A (001) slab of hafnium zirconium silicide (HfZr2Si2) in P4/mbm was studied in r²SCAN, where its r2SCAN molecular adsorption energy of CH4 equals -0.18 eV.